| compound | space group | case | theory | remark | result |
|---|---|---|---|---|---|
| SrHfS3 | P21/m | - | r2SCAN | - | E$_{hull}$ 68 meV per atom; atomisation energy per atom 5.43 eV per atom; density ρ 4.91 g/cm^3; formation enthalpy with spin-orbit coupling -2.028 eV per atom |
| Ba$_{4}$SbSe$_{2}$Br | No. 139 | - | r²SCAN+rVV10 | - | E$_{hull}$ 34 meV per atom; atomisation energy per atom 4.40 eV per atom; density ρ 4.89 g/cm^3; formation enthalpy with spin-orbit coupling -2.075 eV per atom |
| Nb$_{2}$Ge | No. 62 | - | r2SCAN | - | σ$_{abs}$/V for a small spherical nanoparticle in water at λ = 400–700 nm 12 μm²/μm³; σ$_{abs}$/V for a small spherical nanoparticle in water at λ = 700–1350 nm 4.2 μm²/μm³ |
| Ca$_{2}$PdPt$_{4}$Si$_{3}$ | No. 115 | - | r2SCAN | - | interband contribution to ε$_{2}$ at 0.5 eV 87; interband contribution to ε$_{2}$ at 0.75 eV 41; interband contribution to ε$_{2}$ at 1 eV 27; interband contribution to ε$_{2}$ at 1.25 eV 23; interband contribution to ε$_{2}$ at 1.5 eV 19; interband contribution to ε$_{2}$ at 2 eV 16 |
| BaMgPdGa | No. 160 | - | r2SCAN | - | bare intraband plasma frequency ħω_p 4.35 eV; lowest of the three principal unscreened plasma energies 2.14 eV; lowest plasmon energy ħω_pl 2.76 eV; width of the transparent region above the plasmon frequency 0.00 eV; −ε′/ε″ (633 nm) 0.89; absorptance averaged over the solar spectrum in the opaque limit 40 % |
| Zr$_{5}$GaSn$_{3}$ | No. 193 | - | r2SCAN | - | average volume of zirconium atoms by Bader partitioning 16.9 Å³; average volume of gallium atoms by Bader partitioning 20.9 Å³; average volume of tin atoms by Bader partitioning 29.3 Å³ |
| MnPa$_{2}$S$_{6}$ | No. 58 | - | r²SCAN+rVV10 | - | electron density-of-states effective mass 9.8 m_0; N$_{c}$ at room temperature 7.7e+20 per cm³; energy distance to the next-lowest conduction band with the same spin orientation 0.00 eV; hole eff. mass 6.7 m_0; hole DOS effective mass 8.9 m_0; effective DOS N$_{v}$ (T = 300 K) 6.6e+20 per cm³ |
| Ni$_{5}$CuSi$_{3}$ | No. 193 | - | r2SCAN | - | average volume of nickel atoms by Bader partitioning 10.9 Å³; average volume of copper atoms by Bader partitioning 10.1 Å³; average volume of silicon atoms by Bader partitioning 10.8 Å³ |
| MgRh6SiP3 | P-6m2 | - | r2SCAN | - | compression modulus 222 GPa |
| Pt$_{2}$ZrAl | No. 62 | - | r2SCAN | - | principal component of the electric field gradient at the zirconium site -6.44 ×10²¹ V/m²; asymmetry parameter η of the Zr EFG tensor 0.21; absolute value of the nuclear quadrupole coupling constant of zirconium 27.4 MHz; position of the highest-frequency peak in the zirconium NQR spectrum 8.15 MHz; principal component of the electric field gradient at the aluminum site 1.43 ×10²¹ V/m²; asymmetry parameter η of the Al EFG tensor 0.44 |
| Cs$_{6}$IBr$_{5}$ | No. 12 | - | r²SCAN+rVV10 | - | shortest Cs–Br distance 3.55 Å; shortest Cs–I distance 3.76 Å |
| Zr$_{2}$MoB$_{6}$ | No. 191 | - | PBEsol+DMFT | - | max. long-lived d moment (PM state) 0.313 μ_B; largest instantaneous d-shell moment m$_{inst}$ 1.741 μ_B; quasiparticle mass enhancement 1/Z 1.223 |
| BaSc$_{2}$(SeO$_{3}$)$_{4}$ | No. 2 | free carriers (electrons) | r²SCAN + spin-orbit coupling | - | Seebeck coefficient S at T = 600 K and doping concentration 1e+18 cm⁻³ -762 μV/K; Seebeck coefficient S at T = 600 K and doping concentration 1e+19 cm⁻³ -563 μV/K; Seebeck coefficient S at T = 600 K and doping concentration 1e+20 cm⁻³ -365 μV/K; Seebeck coefficient S at T = 600 K and doping concentration 1e+21 cm⁻³ -170 μV/K |
| Ag$_{2}$FeGeSe$_{4}$ | No. 31 | 300 K | r2SCAN | - | phonon frequency below which 50% of the heat is carried for a grain size of 100 nm 27 cm-1; phonon frequency below which 90% of the heat is carried for a grain size of 100 nm 92 cm-1 |
| TiPd$_{2}$Bi | No. 123 | - | r2SCAN | - | DOS(E$_{F}$) 0.55 per eV per atom |
| SrCuScTeSe2 | Cmcm | - | r²SCAN+rVV10 | elastically unstable | density ρ 5.41 g/cm^3 |
| Mo$_{4}$CrSi$_{3}$ | No. 140 | - | r2SCAN | - | mean atomic volume 13.8 Å³ per atom |
| C$_{12}$H$_{11}$NO$_{3}$S$_{2}$ | No. 4 | - | r²SCAN+rVV10 shifted to the HSE06 gap | - | refractive index (589 nm, 8° from c) 1.66; refractive index (589 nm, nearly ⊥ bc plane) 1.89; index of refraction for b-polarized light (589 nm) 1.96 |
| Mg5CdO6 | C2/m | - | r2SCAN | - | per-axis rms displacement of Mg atoms from equilibrium at 0 K 0.049 Å; per-axis rms displacement of Cd atoms from equilibrium at 0 K 0.033 Å; per-axis rms displacement of O atoms from equilibrium at 0 K 0.053 Å |
| Mg3Ta6O11 | P-3m1 | - | r2SCAN | - | rms thermal displacement of Mg atoms parallel to c at 298 K 0.063 Å; √⟨u_⊥c²⟩ of Mg at 298 K 0.070 Å; rms thermal displacement of Ta atoms parallel to c at 298 K 0.049 Å; √⟨u_⊥c²⟩ of Ta at 298 K 0.048 Å; rms thermal displacement of O atoms parallel to c at 298 K 0.067 Å; √⟨u_⊥c²⟩ of O at 298 K 0.068 Å |
| monolayer HfSe$_{2}$ contacted by Mo (111) | - | - | r²SCAN+rVV10 | - | ideal work of separation (unrelaxed) 1.782 J/m^2; interlayer distance 1.916 Å; contact work function 3.979 eV; VL shift on addition of the two-dimensional layer 0.800 eV |
| monoclinic NaSbS$_{2}$ | No. 15 | - | r²SCAN + spin-orbit coupling | - | Seebeck coefficient at zero doping and T = 900 K -101 μV/K |
| NaNbSeS | P63mc | - | r2SCAN | - | formation energy per atom -1.31 eV per atom |
| LiNpICl$_{4}$ | No. 12 | - | r²SCAN+U | - | E$_{hull}$ 124 meV per atom; density ρ 3.41 g/cm^3 |